Calculated properties

Formula	Space group	System	Functional	Result
VRh3	Pm-3m	-	r²SCAN	V-projected ⟨ωph⟩ 188 cm-1; Rh-projected ⟨ωph⟩ 175 cm-1
Tc2Al	I4/mmm	(105) surface	r²SCAN	E_surf 2.97 J m-2